DFT results

compound  symmetry  case  theory  remark  result  expt.
strontium orthogermanate  No. 70  -  r2SCAN  -  rms displacement along one axis at 0 K (Sr) 0.041 Å; rms displacement along one axis at 0 K (Ge) 0.037 Å; rms displacement along one axis at 0 K (O) 0.061 Å  -
Nb-Fe-Co compound Nb2FeCo  No. 8  -  r2SCAN  -  density 8.64 g/cm³; energy above competing phases 49 meV/atom; cohesive energy 5.62 eV/atom; states at Fermi level 0.82 per eV per atom  -
Ti-Pt compound Ti2Pt3  No. 63  uniaxially strained by +2.4% along [001]  PBEsol  -  volume 15.4 Å³ per atom  -
Ba2Ag2SbAs  No. 187  -  r2SCAN+rVV10  -  elastic constant (C11) 110 GPa; elastic constant (C12) 37.4 GPa; elastic constant (C13) 26.0 GPa; elastic constant (C33) 63.1 GPa; elastic constant (C44) 29.0 GPa  -
a-Y0.49Zr0.3Hf0.21O1.755  -  -  r2SCAN+rVV10  a learned potential made the glass  electronic dielectric constant 4.20; static dielectric constant 20.6  -
Al4B6O15  R3  -  r2SCAN  -  rms displacement at 298 K (Al, c) 0.056 Å; rms displacement at 298 K (Al, perpendicular to c) 0.062 Å; rms displacement at 298 K (B, c) 0.059 Å; rms displacement at 298 K (B, perpendicular to c) 0.072 Å; rms displacement at 298 K (O, c) 0.062 Å; rms displacement at 298 K (O, perpendicular to c) 0.077 Å  -
LaAuO  P4/nmm  -  r2SCAN  -  shear modulus 15.3 GPa; Young's modulus 43.3 GPa; Poisson ratio 0.41; density 9.42 g/cm³; hydrostatic bulk modulus 79.5 GPa; universal anisotropy index 12  -
Fe-Ir-Pt compound Fe3Ir2Pt  No. 123  -  r2SCAN  -  log moment slope with log volume 0.59; hydrostatic bulk modulus 235 GPa  -
La3PdAu2  Cmmm  -  r2SCAN  -  formation energy -0.80 eV per atom  -
KClF6  No. 166  +1.6% equibiaxial strain in (11-20)  r2SCAN  doubtful: two programs disagree under PBEsol  mean electron effective mass 1.86 electron masses  -
Sr4SbPBr2  No. 10  -  r2SCAN+rVV10 shifted to the HSE06 gap  -  refractive index at 589 nm (nearly perpendicular to the bc plane) 2.67; refractive index at 589 nm (along b) 2.73; refractive index at 589 nm (at 5° from c) 2.96  -
cesium nickel tribromide  No. 194  -  r2SCAN+U+rVV10  -  net magnetic moment 0.00 μB per atom  -
HgIn4P4S  R3m  -  HSE06  -  computed least direct gap 1.13 eV  -
Y6Mg3O2N2Se6F2  No. 2  -  r2SCAN+rVV10  -  net magnetic moment 0.00 μB per atom  -
K2CeTa5O15  P4/mbm  -  r2SCAN+U  -  site moments (Ce) 0.95 μB  -
LaRhSi  Pnma  -  r2SCAN  -  colour CIELAB (L*) 75; colour CIELAB (a*) -3; colour CIELAB (b*) -2; colour CIELAB (C*) 4  -
HgZn3Se3Te  No. 156  -  HSE06  -  formation energy -0.64 eV per atom  -
Ba5Ge2N6  No. 15  -  r2SCAN shifted to the HSE06 gap  -  computed onset above band gap 0.32 eV; onset of direct absorption at 10 per μm 3.21 eV; direct absorption at 589 nm 0.00 per μm; efficiency of an ideal solar cell 0.5 μm thick by direct absorption 10.8 %  -
Sr-Ag-Au-In compound SrAgAuIn  No. 160  -  r2SCAN  -  states at the Fermi level per eV per atom of its element (Sr 4d) 0.40; states at the Fermi level per eV per atom of its element (Ag 4d) 0.051; states at the Fermi level per eV per atom of its element (Au 5d) 0.086; states at the Fermi level per eV per atom of its element (In 5s) 0.054; states at the Fermi level per eV per atom of its element (In 5p) 0.85  -
TaSe2  C2/m  -  r2SCAN+rVV10  -  states at the Fermi level 0.40 per eV per atom  -
Mg-Pd-Al compound Mg2Pd3Al5  No. 36  -  r2SCAN  -  electrons per atom (filled shells, Pd 4d) 9.4; band centre from the Fermi level (filled shells, Pd 4d) -4.21 eV; electrons per atom (filled shells, Al 3p) 2.4; band centre from the Fermi level (filled shells, Al 3p) -3.64 eV  -
C10H22Cl4N2Pd  No. 14  -  r2SCAN+rVV10  -  hole mass (along c) 5.0 m_e; hole mass (along b) 11 m_e  -
cubic K2SiF6 (110)/cubic Co3O4 (110)  -  -  r2SCAN+rVV10  -  work of separation 0.65 J/m²; shortest distance across 2.07 Å; interface dipole -1.00 eV  -
Ba4Ta2O9 (barium tantalum oxide)  No. 176  oxygen vacancy, 6h site at (0.47, 0.05, 0.25)  r2SCAN with HSE06 band edges  From another starting structure this defect rearranged the whole cell, so a lower form exists, its energies are upper limits, and its levels may be wrong  transition level above valence band (+2/+1) 3.18 eV; transition level below conduction band (+2/+1) 2.41 eV; transition level above valence band (+1/0) 3.78 eV; transition level below conduction band (+1/0) 1.81 eV; transition level above valence band (0/-1) 5.18 eV; transition level below conduction band (0/-1) 0.41 eV  -
La-Hf-Pd compound LaHf2Pd9  No. 123  neutral hafnium antisite on the palladium site (site 3 of 4), 24-atom supercell, elemental reference states  r2SCAN  -  formation energy 2.48 eV  -
BaCuP (barium copper phosphide)  No. 187  -  r2SCAN  -  bulk modulus 64 GPa  -
Ni-Zn-Al compound NiZnAl4  No. 141  -  r2SCAN  -  mean interband ε2 from 800 to 2500 nm 13  -
SnF3 (tin fluoride)  No. 225  -  r2SCAN  -  mean Bader charge (Sn) 2.31 e; mean Bader charge (F) -0.77 e  -
B2 ScAl  Pm-3m  -  r2SCAN  -  lattice constant a 3.372 Å  a = 3.45 Å (CsCl type, 298 K)
Y2Au2GeSi  No. 156  -  r2SCAN  -  width of hyperbolic range 0.00 eV; mean interband ε2 from 800 to 2500 nm 18  -
K2AgCuF6 (potassium silver copper fluoride)  No. 14  -  r2SCAN+U+rVV10  -  computed least direct gap 0.90 eV  -
BiCuSnS4 (bismuth copper tin sulfide)  No. 74  -  r2SCAN  -  interband ε2 (0.5 eV) 0.35; interband ε2 (0.75 eV) 3.7; interband ε2 (1 eV) 4.7; interband ε2 (1.25 eV) 6.3; interband ε2 (1.5 eV) 6.3; interband ε2 (2 eV) 3.1  -